AgCs4I3 (Cmmm) (at 8 GPa) was studied in vdW-DF3-opt1, where its atomic volume equals 36 Å³ per atom.

Within DFT (r2SCAN), Al2GaZr2 (Fdd2) is found to have an unscreened Drude plasma energy of 3.14 eV, an unscreened plasma energy (minimum over polarisation directions) of 2.53 eV, an energy of the lowest plasmon mode of 15.98 eV, a solar energy absorption of an opaque layer of 47 %, a luminous transmittance T_lum for a 10 nm thin film of 23 % and a hyperbolic spectral bandwidth Δ(ħω) of 0.00 eV.